Rh2O3(II)-type diindium trioxide, -1.5% uniaxial strain parallel to [010] by r²SCAN+D4 -> low-frequency dielectric constant 13.4
Sr2TiSnO6 (C2/m) by DFT (r2SCAN) -> low-frequency dielectric constant 29.0
NbCu3Te2S2 (Cmm2) by DFT (r2SCAN) -> low-frequency dielectric constant 8.0
MnSc2Se2S2 (Cm) by r²SCAN and PBEsol+U -> low-frequency dielectric constant 20.1
cobalt ultraphosphate (CoP4O11) (P21/c) by r²SCAN+U and HSE06 -> low-frequency dielectric constant 4.9
Ca3Mo2O7 (Cc) by r²SCAN+U and HSE06 -> low-frequency dielectric constant 16.9
GaFeAg2O4 (P-3m1) by r²SCAN+U and HSE06 -> low-frequency dielectric constant 11.8
BaMg2(AsO4)2 (R-3) by DFT (r2SCAN) -> low-frequency dielectric constant 10.2
CaAgScS3 (P21/m) by DFT (r2SCAN) -> low-frequency dielectric constant 21.8
KAgCO3 (Ibca) by DFT (r2SCAN) -> low-frequency dielectric constant 6.2
CaCsP (P4/nmm), P = 4 GPa by DFT-PBEsol -> low-frequency dielectric constant 11.0
WIn6O12 (R-3) by DFT (r2SCAN) -> low-frequency dielectric constant 35.8
BaMgHfSe4 (P4/nbm) by DFT-PBEsol -> low-frequency dielectric constant 8.1
Sc2MnCoO6 (P21/c) by r²SCAN+U and HSE06 -> low-frequency dielectric constant 21.3
AlLuMgO4 (Imma), +1% uniaxial strain parallel to [010] by DFT-PBEsol -> low-frequency dielectric constant 12.9
Ba2BO3Br (P-3m1) by DFT (r2SCAN) -> low-frequency dielectric constant 8.8
Sr4PBiO (I4mm) by DFT-PBEsol (remark: doubtful) -> low-frequency dielectric constant 25.6
potassium fluoride (KF) (Fm-3m) by r²SCAN+D3 -> low-frequency dielectric constant 5.2; vs experiment: static permittivity 5.5 (NaCl type, infrared reflectivity oscillator fit)
AuRbCsCl (F-43m) by DFT-PBEsol -> low-frequency dielectric constant 9.9
PtGeSe3 (C2/m) by r²SCAN and r²SCAN+rVV10 -> low-frequency dielectric constant 9.5
AlBa3As3 (Cmce) by r²SCAN and r²SCAN+rVV10 -> low-frequency dielectric constant 19.0
TaLaCa2O6 (R-3), under biaxial strain of +1.6% in the (0001) plane, other dimensions fixed by DFT (r2SCAN) -> low-frequency dielectric constant 31.3; vs experiment: unstrained Ca(La0.5Ta0.5)O3 (alloy, perovskite, P21/c): static permittivity 23 (ceramic, microwave frequency)
La2MgSiO6 (R-3) by DFT-PBEsol -> low-frequency dielectric constant 25.1
InMg2PN4 (Pmn21) by DFT-PBEsol -> low-frequency dielectric constant 9.5